Calculated properties

r2SCAN+rVV10 run on SrSnTe3 (Pnma) finished: unit cell volume = 645.4 Å³, number of formula units Z = 4
r2SCAN run on CaH4P2O8 (P-1) finished: unit cell volume (30 atoms) = 300.0 Å³, volume per atom = 10.00 Å³
PBEsol run on NaAgF3 (Pm-3m) finished: unit cell volume (Z = 1) = 77.81 Å³
r2SCAN+rVV10 run on KTcCl5 (P-1) finished: unit cell volume = 352.9 Å³, number of formula units Z = 2
PBE run on Ni2GeSi (No. 31) finished: unit cell volume (8 atoms) = 103.8 Å³, volume per atom = 12.97 Å³
PBEsol run on PtNi2 (No. 71) finished: unit cell volume = 72.54 Å³, number of atoms in the cell = 6
r2SCAN run on Sr7NiRu8F48 (No. 1) finished: unit cell volume (Z = 1) = 855.7 Å³, volume per atom = 13.37 Å³
PBEsol run on Rh2NiSe6 (No. 2) finished: unit cell volume (Z = 1) = 164.2 Å³, volume per atom = 18.25 Å³
PBE run on Ga5Sb4As (No. 119) finished: unit cell volume = 575.1 Å³, number of formula units Z = 2, volume per atom = 28.76 Å³
PET-OMat-S (machine-learned potential) run on VFe3 (No. 139) finished: unit cell volume = 94.49 Å³, number of formula units Z = 2, volume per atom = 11.81 Å³
PET-OMat-S (machine-learned potential) run on FeCoNi2 (P4/mmm) finished: unit cell volume (4 atoms) = 43.99 Å³
r2SCAN run on Cs3GaCrN4 (Pnna) finished: unit cell volume = 772.9 Å³, number of formula units Z = 4